First-principles data

| Formula | Space group | Functional | Cell volume V (Z = 1) [Å³] |
|---|---|---|---|
| lanthanum gold zinc silicide La2AuZnSi2 | P-6m2, No. 187 | HSE06 hybrid DFT | 138.6 |